First-principles data

At the r²SCAN level, ScNbPt2Sn2 (Pmn21) shows a convex hull distance ΔE_hull of 14 meV/atom, an energy of cohesion of 5.67 eV atom⁻¹, a ρ of 10.18 g/cm^3 and a SOC-corrected formation energy of -0.938 eV atom⁻¹.

At the r²SCAN+rVV10 level, the tetragonal ZnSiAs₂(110)/cubic Ge(110) interface shows a work of separation per unit area of 2.08 J m⁻², a shortest distance across the interface of 2.39 Å and an interface dipole of -0.0892 eV.